{"formula": "tetragonal Ag2CdSiTe4", "sg": "I-42m", "xc": "r2SCAN+rVV10", "magnetic moment per formula unit [μB]": 0.00}
{"formula": "cubic AcPb3", "sg": "Pm-3m", "xc": "DFT-r2SCAN", "net magnetic moment per f.u. [Bohr magnetons]": 0.00}